{"compound": "K2Pd3S4(001)", "space_group": "Fddd, orthorhombic", "method": "r²SCAN", "VBM depth below vacuum [eV]": 4.00}
{"compound": "Tl2Cu(SeO4)2·6H2O", "space_group": "P21/c", "system": "(100) surface, ending in 2 O over Tl, from the bulk band edges", "method": "r²SCAN", "VBM depth below vacuum [eV]": 6.13}
{"compound": "CsKS(100)", "space_group": "P4/nmm, tetragonal", "system": "t_film = 15.1 Å", "method": "HSEsol", "VBM depth below vacuum [eV]": 3.50}
{"compound": "rock-salt zinc monoxide(210)", "system": "outermost layer ZnO, subsurface ZnO, from the bulk band edges", "expt.": "ZnO (P63mc): surface ionisation energy = 7.47 eV", "method": "HSE", "VBM depth below vacuum [eV]": 6.07}
{"compound": "BiCuO3", "space_group": "Pnma", "system": "(011) surface, ending in half a plane of O over half a plane of Cu, half a plane of O and Bi, from the bulk band edges", "method": "r²SCAN", "VBM depth below vacuum [eV]": 6.45}
{"compound": "double perovskite barium manganese tungstate(110)", "space_group": "Fm-3m, cubic", "system": "outermost layer 2 O, subsurface Ba2MnWO2, from the bulk band edges", "method": "HSE", "VBM depth below vacuum [eV]": 5.84}
{"compound": "Sr5SeS4", "space_group": "C2/m", "system": "(31-2) surface, ending in Sr5SeS4 over Sr5SeS4, from the bulk band edges", "method": "r2SCAN+rVV10", "VBM depth below vacuum [eV]": 4.79}
{"compound": "phenacite-type trigermanium tetranitride(11-20)", "system": "outermost layer half a layer of N, subsurface Ge, from the bulk band edges", "method": "HSE", "VBM depth below vacuum [eV]": 7.01}
{"compound": "CuC2NH2Br(1-10)", "space_group": "P-1, triclinic", "system": "outermost layer H, subsurface H, from the bulk band edges", "method": "HSE", "VBM depth below vacuum [eV]": 5.46}
{"compound": "hafnium(IV) selenite(0001)", "space_group": "P-3, trigonal", "method": "r2SCAN+rVV10", "VBM depth below vacuum [eV]": 6.09}
{"compound": "CoCl2·H2O(010)", "space_group": "Pna21, orthorhombic", "system": "outermost layer Cl, subsurface Cl and Co, from the bulk band edges", "method": "r2SCAN+U+rVV10", "VBM depth below vacuum [eV]": 7.96}
{"compound": "VRuAs(111)", "space_group": "F-43m, cubic", "system": "outermost layer As, subsurface Ru, from the bulk band edges", "method": "r²SCAN", "VBM depth below vacuum [eV]": 5.26}
{"compound": "SrNi2F6(10-11)", "space_group": "P-31m, trigonal", "system": "outermost layer F, subsurface F and Ni, from the bulk band edges", "method": "HSE", "VBM depth below vacuum [eV]": 8.26}
{"compound": "Sr5Ta4O15(10-10)", "space_group": "P-3c1, trigonal", "system": "outermost layer O, subsurface Sr2TaO2, from the bulk band edges", "method": "r²SCAN", "VBM depth below vacuum [eV]": 5.99}
{"compound": "GaGeO3(10-10)", "space_group": "P-31m, trigonal", "system": "outermost layer GaO2, subsurface Ge2O2, from the bulk band edges", "method": "r²SCAN", "VBM depth below vacuum [eV]": 6.94}
{"compound": "VN", "space_group": "I41md", "system": "(110) surface, 6.6 Å film", "method": "HSE", "VBM depth below vacuum [eV]": 3.44}
{"compound": "Zn2SeS", "space_group": "P3m1", "system": "(01-12) surface, ending in half a plane of Zn over Se, from the bulk band edges", "method": "HSE", "VBM depth below vacuum [eV]": 6.43}
{"compound": "Sb2Te2S(01-111)", "space_group": "R-3m, rhombohedral", "system": "outermost layer Te, subsurface Sb, from the bulk band edges", "method": "HSE", "VBM depth below vacuum [eV]": 4.61}
{"compound": "AlGeTe(0001)", "space_group": "R-3m, rhombohedral", "method": "r²SCAN", "VBM depth below vacuum [eV]": 4.98}
{"compound": "AgBGeO4(100)", "space_group": "I-4, tetragonal", "system": "t_film = 9.7 Å", "method": "HLE17", "VBM depth below vacuum [eV]": 6.82}
{"compound": "strontium zirconium selenide(001)", "space_group": "Pnma, orthorhombic", "system": "outermost layer Se, subsurface Sr, from the bulk band edges", "method": "r2SCAN+rVV10", "VBM depth below vacuum [eV]": 4.83}
{"compound": "MgBeS2(102)", "space_group": "I-42d, tetragonal", "method": "r²SCAN", "VBM depth below vacuum [eV]": 6.67}
{"compound": "Au3SnP7(010)", "space_group": "P21/m, monoclinic", "system": "outermost layer AuSnP, subsurface Au, from the bulk band edges", "method": "HSE", "VBM depth below vacuum [eV]": 4.49}
{"compound": "AgHg2InS4(101)", "space_group": "I-42m, tetragonal", "system": "outermost layer half a layer of Ag, subsurface S, from the bulk band edges", "method": "r2SCAN+rVV10", "VBM depth below vacuum [eV]": 5.90}
{"compound": "CoCO3", "space_group": "R-3c", "system": "(10-14) surface, ending in O over CoCO, from the bulk band edges", "method": "r2SCAN+U", "VBM depth below vacuum [eV]": 6.88}
{"compound": "YInGaN3(100)", "space_group": "P21, monoclinic", "system": "t_film = 10.6 Å", "method": "SCAN+rVV10", "VBM depth below vacuum [eV]": 5.93}
{"compound": "AgTlO2(11-20)", "space_group": "R-3m, rhombohedral", "system": "t_film = 6.9 Å", "method": "GGA-PBEsol", "VBM depth below vacuum [eV]": 5.33}
{"compound": "LaV3O9", "space_group": "C2221", "system": "(010) surface", "method": "r²SCAN", "VBM depth below vacuum [eV]": 8.50}
{"compound": "Ta3TeI7", "space_group": "P63mc, hexagonal", "system": "two-dimensional (2D) nanosheet, 1 monolayer", "method": "MGGAC", "remark": "doubtful", "VBM depth below vacuum [eV]": 5.65}
{"compound": "AgNi(SO4)2(10-2)", "space_group": "P-1, triclinic", "system": "outermost layer O, subsurface O, from the bulk band edges", "method": "HSE", "VBM depth below vacuum [eV]": 8.67}
{"compound": "MgHg4Te5(100)", "space_group": "I-4, tetragonal", "method": "r²SCAN", "VBM depth below vacuum [eV]": 5.19}
{"compound": "Na(CH4ON2)Cl·H2O", "space_group": "C2", "system": "(100) surface, ending in H over H and N, from the bulk band edges", "method": "HSE", "VBM depth below vacuum [eV]": 6.33}